Simulation summary

* Hg2ZnSeTe2 (Cm): DFT-r2SCAN (remark: without LO-TO splitting) ω_max(Γ) 204 1/cm
* PbGe7 (No. 146): GFN1-xTB (tight binding) (remark: without LO-TO splitting) ω_max(Γ) 220 1/cm
* AgBi2F12 (No. 2): r2SCAN+rVV10 (remark: without LO-TO splitting) ω_max(Γ) 596 1/cm
* Cd4HgSeTe4 (No. 82), +1.2% strain applied along the [110] axis: DFT-r2SCAN (remark: without LO-TO splitting) ω_max(Γ) 170 1/cm
* NaScCdH6 (No. 174): BLYP (remark: without LO-TO splitting) ω_max(Γ) 1360 1/cm
* CuIr3 (No. 65), -2.4% strain applied along the [100] axis: DFT-PBEsol (remark: without LO-TO splitting) ω_max(Γ) 242 1/cm
* Hf2Mo2C3 (No. 166): PET-OMat-S (machine-learned potential) (remark: without LO-TO splitting) ω_max(Γ) 611 1/cm
* Cd2OS (No. 156), under 1 GPa pressure: optPBE-vdW (remark: without LO-TO splitting) ω_max(Γ) 399 1/cm
* NbAs6O12 (No. 148): SevenNet-l3i5 (machine-learned potential) (remark: without LO-TO splitting) ω_max(Γ) 841 1/cm
* SrY2P (No. 166): DFT-PBEsol (remark: without LO-TO splitting) ω_max(Γ) 316 1/cm
* Hg6Zn4Se2TeS7 (No. 6): PET-OMat-S (machine-learned potential) (remark: without LO-TO splitting) ω_max(Γ) 298 1/cm
* Sr2ZrTiO6 (No. 225): DFT-r2SCAN (remark: has imaginary modes; without LO-TO splitting) ω_max(Γ) 852 1/cm
* C26H16Se2 (P2/c): SevenNet-0+D3(BJ) (machine-learned potential) (remark: doubtful: it relaxed to a cell whose proportions differ from the given one's by over 8%; without LO-TO splitting) ω_max(Γ) 3216 1/cm
* Ir2MnGa (No. 123), lattice parameters set to Ir2ZnGa values: DFT-r2SCAN (remark: without LO-TO splitting) ω_max(Γ) 291 1/cm
* Sc2Rh4ZnSn (No. 166): DFT-PBEsol (remark: without LO-TO splitting) ω_max(Γ) 261 1/cm
* Y2CoF8 (C2/m): r2SCAN+U (remark: without LO-TO splitting) ω_max(Γ) 579 1/cm